HSE predicts that YMoN3 in P21/m has a unit cell volume (10 atoms) of 152.0 Å³ and a volume per atom of 15.20 Å³.
r²SCAN predicts that monoclinic KFeCl4 (potassium tetrachloridoferrate(III)) in P21/c, monoclinic has a unit cell volume (24 atoms) of 706.6 Å³.
GGA-PBE predicts that rhombohedral MgO2Zn in R-3m, rhombohedral has a unit cell volume (hexagonal axes) of 118.7 Å³ and a number of formula units Z of 3.
r2SCAN+rVV10 gives triclinic C15H10N4O2 in P-1, triclinic a unit cell volume of 598.3 Å³, a number of atoms in the cell of 62 and a volume per atom of 9.650 Å³.
r²SCAN predicts that rhombohedral CHf2 in R-3m, rhombohedral has a unit cell volume (hexagonal axes, Z = 3) of 147.0 Å³.
SG4 predicts that cubic CGaTi3 in Pm-3m, cubic has a unit cell volume (5 atoms) of 69.96 Å³.
PET-OMat-S (machine-learned potential) gives tetragonal AgGeZr in I4/mmm, tetragonal a unit cell volume (Z = 4) of 225.0 Å³.
GGA-PBE gives orthorhombic B2CeOs2 in Fddd, orthorhombic a unit cell volume (Z = 8) of 599.6 Å³ and a volume per atom of 14.99 Å³.
PET-OMat-S (machine-learned potential) predicts that RuSn2 in I4/mcm has a unit cell volume (12 atoms) of 241.0 Å³.
GGA-PBEsol gives monoclinic Co5Pd2 in C2/m, monoclinic a unit cell volume (14 atoms) of 164.0 Å³.
GGA-PBEsol predicts that cubic Fe3MnTe4 in P-43m, cubic (remark: not the ground state) has a unit cell volume (Z = 1) of 167.0 Å³.
r2SCAN+rVV10 gives orthorhombic BrDyPo in Pmmn, orthorhombic a unit cell volume of 215.3 Å³ and a number of atoms in the cell of 6.
r2SCAN+SOC gives Sc5Ge3 in P63/mcm a unit cell volume of 321.9 Å³, a number of atoms in the cell of 16 and a volume per atom of 20.12 Å³.
PET-OMAD-S+D3(BJ) (machine-learned potential) gives trigonal AsBaPS8Ti in P3, trigonal a unit cell volume of 241.9 Å³ and a number of atoms in the cell of 12.
MACE-MPA-0 (machine-learned potential) gives tetragonal AuPd3 in I4/mmm, tetragonal a unit cell volume of 129.3 Å³ and a number of atoms in the cell of 8.
rVV10 predicts that triclinic C6H10ClNPbS2 in P-1, triclinic (remark: doubtful: it relaxed to a cell whose proportions differ from the given one's by over 8%) has a unit cell volume of 489.4 Å³ and a number of atoms in the cell of 42.
PET-OMat-S (machine-learned potential) gives tetragonal Cl4I2K2Te in I4/mmm, tetragonal a unit cell volume of 658.2 Å³ and a number of formula units Z of 2.
GGA-PBEsol gives tetragonal Ge4N8PbSi in I-4, tetragonal a unit cell volume (28 atoms) of 332.6 Å³.
GGA-PBEsol predicts that AlSc4N5 in I4/m has a unit cell volume of 213.8 Å³ and a number of formula units Z of 2.
r2SCANh gives triclinic BiO40RhSn14Ti4 in P1, triclinic a unit cell volume (Z = 1) of 699.0 Å³.
r²SCAN gives LaNiCuGa2 in P4/nmm a unit cell volume (10 atoms) of 178.7 Å³.
PET-OMat-S (machine-learned potential) gives Zn5Hg2Se7 in R3m a unit cell volume (hexagonal axes) of 1073 Å³ and a number of atoms in the cell of 42.
GGA-PBEsol gives NbCr6Ge6 in P6/mmm a unit cell volume of 173.7 Å³ and a number of atoms in the cell of 13.
PET-OMAD-S (machine-learned potential) predicts that trigonal Ge15Si in P3m1, trigonal has a unit cell volume of 361.1 Å³ and a number of formula units Z of 1.
SOGGA gives RaMgSbH in P3m1 a unit cell volume of 102.4 Å³, a number of atoms in the cell of 4 and a volume per atom of 25.59 Å³.
r²SCAN gives orthorhombic NdPtSn in Pnma, orthorhombic a unit cell volume (12 atoms) of 278.4 Å³.
rigid-ion Morse (force field) gives thortveitite-type Sc2Ge2O7 in C2/m a unit cell volume of 276.9 Å³ and a number of formula units Z of 2.
PET-OMAD-S (machine-learned potential) predicts that monoclinic ordered Ta0.5Nb0.5C in C2/m, monoclinic has a unit cell volume (24 atoms) of 263.8 Å³ and a volume per atom of 10.99 Å³.
r2SCAN+U gives TiTcO4 in C2/m a unit cell volume of 256.3 Å³ and a number of formula units Z of 4.
SevenNet-l3i5 (machine-learned potential) predicts that Nb2Se5 in Cmmm has a unit cell volume (Z = 2) of 424.9 Å³.
rev-vdW-DF2 gives trigonal BGaNP in P3m1, trigonal a unit cell volume of 53.19 Å³ and a number of formula units Z of 1.
PET-OMAD-S (machine-learned potential) gives GaB2N2P in P3m1 a unit cell volume of 57.70 Å³ and a number of formula units Z of 1.